[r2SCAN+D3(BJ)] orthorhombic RbAuSe in Cmcm, No. 63: mean electronic relative permittivity = 4.553, long-wavelength refractive index (mean over directions) = 2.134
[PBEsol] tetragonal InAl3Sb4 in I-42m, No. 121, biaxial ε_∥ = +2%, (100) plane (remark: doubtful): mean electronic relative permittivity = 13.45, long-wavelength refractive index (mean over directions) = 3.668
[PBEsol] hexagonal KBrCl2 in P6_3/mmc, No. 194: mean electronic relative permittivity = 2.624, long-wavelength refractive index (mean over directions) = 1.620, birefringence (extraordinary less ordinary index) = 0.567
[r²SCAN] triclinic Ga2TeS5 in P1, No. 1: mean electronic relative permittivity = 5.600, long-wavelength refractive index (mean over directions) = 2.366
[r²SCAN] orthorhombic Y2ScInN4 in Cmmm, No. 65, biaxial ε_∥ = +1.2%, (001) plane (remark: doubtful): mean electronic relative permittivity = 8.653, long-wavelength refractive index (mean over directions) = 2.942
[PBEsol] Bi3SbO8 in P-1: mean electronic relative permittivity = 6.548, long-wavelength refractive index (mean over directions) = 2.559
[HLE16] cubic SiC2N4 in Pn-3m, No. 224, at 3 GPa: mean electronic relative permittivity = 2.336, long-wavelength refractive index (mean over directions) = 1.528, birefringence (extraordinary less ordinary index) = 0.000
[r²SCAN] orthorhombic Sc2InF7 in Cmmm, No. 65: mean electronic relative permittivity = 2.847, long-wavelength refractive index (mean over directions) = 1.687
[PBEsol] tetragonal B2AsP in P-4m2, No. 115, superlattice with 2/2 periodicity (remark: doubtful): mean electronic relative permittivity = 9.614, long-wavelength refractive index (mean over directions) = 3.101
[PBEsol] MgZn7O8 in P3m1, -3% biaxial strain in the (0001) plane (remark: doubtful): mean electronic relative permittivity = 4.774, long-wavelength refractive index (mean over directions) = 2.185
[PBEsol] orthorhombic HfSe2 in Pbca, No. 61 (remark: doubtful): mean electronic relative permittivity = 15.99, long-wavelength refractive index (mean over directions) = 3.998 [experimental value: HfSe2 (CdI2 type, P-3m1): electronic permittivity 8.05 (in the basal plane, 298 K, infrared reflectance); HfSe2 (P-3m1): refractive index 2.84]
[PBEsol] tetragonal Ga2SiSe in I-42d, No. 122, ε_biax = +1% in the (100) plane, all other strains zero (remark: doubtful): mean electronic relative permittivity = 13.46, long-wavelength refractive index (mean over directions) = 3.669